Calculated properties

When orthorhombic In2NP (space group Pmc21, orthorhombic) is calculated with PBE+D4, the cell volume V (8 atoms) is 163.1 Å³.